First-principles data

Task: estimate the r2SCAN+U and HSE06 result for Ca2Mn3O8 in C2/m.
Answer: frequency ω of the strongest infrared-active mode 407 cm⁻¹, highest infrared intensity among the vibrational modes 2193 km/mol, infrared intensity sum 11818 km/mol and wavenumber of the highest-lying longitudinal polar phonon 740 cm⁻¹

Task: estimate the r2SCAN+rVV10 and HSE06 result for zirconium dibromide in P-1.
Answer: frequency ω of the strongest infrared-active mode 167 cm⁻¹, highest infrared intensity among the vibrational modes 39.0 km/mol, infrared intensity sum 261 km/mol and wavenumber of the highest-lying longitudinal polar phonon 248 cm⁻¹

Task: estimate the DFT-r2SCAN result for double perovskite Ca2MgTeO6.
Answer: frequency ω of the strongest infrared-active mode 421 cm⁻¹, highest infrared intensity among the vibrational modes 788 km/mol, infrared intensity sum 6540 km/mol and wavenumber of the highest-lying longitudinal polar phonon 763 cm⁻¹

Q: What does r2SCAN+U and HSE06 give for ZnCoAl4O8 in F-43m?
A: The frequency ω of the strongest infrared-active mode is 481 cm⁻¹, the highest infrared intensity among the vibrational modes is 5975 km/mol, the infrared intensity sum is 10135 km/mol and the wavenumber of the highest-lying longitudinal polar phonon is 834 cm⁻¹.

Task: estimate the DFT-r2SCAN result for spinel ZnSc2O4.
Answer: frequency ω of the strongest infrared-active mode 333 cm⁻¹, highest infrared intensity among the vibrational modes 4965 km/mol, infrared intensity sum 6363 km/mol and wavenumber of the highest-lying longitudinal polar phonon 674 cm⁻¹

Task: estimate the DFT-r2SCAN result for K2Cu2ThS4 in C2/m.
Answer: frequency ω of the strongest infrared-active mode 171 cm⁻¹, highest infrared intensity among the vibrational modes 479 km/mol, infrared intensity sum 2391 km/mol and wavenumber of the highest-lying longitudinal polar phonon 308 cm⁻¹

Q: What does r2SCAN+rVV10 and r2SCAN give for Ag(C8H6ON4S)(PF6) in Cm?
A: The frequency ω of the strongest infrared-active mode is 795 cm⁻¹, the highest infrared intensity among the vibrational modes is 733 km/mol, the infrared intensity sum is 4107 km/mol and the wavenumber of the highest-lying longitudinal polar phonon is 3244 cm⁻¹.

Q: What does DFT-r2SCAN give for tetragonal lithium amide?
A: The frequency ω of the strongest infrared-active mode is 402 cm⁻¹, the highest infrared intensity among the vibrational modes is 408 km/mol, the infrared intensity sum is 960 km/mol and the wavenumber of the highest-lying longitudinal polar phonon is 3508 cm⁻¹.

Task: estimate the DFT-r2SCAN result for Zn2Ti3O8 in C2/m.
Answer: frequency ω of the strongest infrared-active mode 204 cm⁻¹, highest infrared intensity among the vibrational modes 4791 km/mol, infrared intensity sum 17163 km/mol and wavenumber of the highest-lying longitudinal polar phonon 751 cm⁻¹

Task: estimate the DFT-r2SCAN result for beta-iron tetraphosphide.
Answer: frequency ω of the strongest infrared-active mode 374 cm⁻¹, highest infrared intensity among the vibrational modes 542 km/mol, infrared intensity sum 1816 km/mol and wavenumber of the highest-lying longitudinal polar phonon 534 cm⁻¹

Task: estimate the r2SCAN+U and HSE06 result for Cu2NiF6 in C2/m.
Answer: frequency ω of the strongest infrared-active mode 464 cm⁻¹, highest infrared intensity among the vibrational modes 454 km/mol, infrared intensity sum 1892 km/mol and wavenumber of the highest-lying longitudinal polar phonon 591 cm⁻¹

Task: estimate the DFT-r2SCAN result for La2ScRhO6 in P2_1/c.
Answer: frequency ω of the strongest infrared-active mode 516 cm⁻¹, highest infrared intensity among the vibrational modes 1408 km/mol, infrared intensity sum 10059 km/mol and wavenumber of the highest-lying longitudinal polar phonon 667 cm⁻¹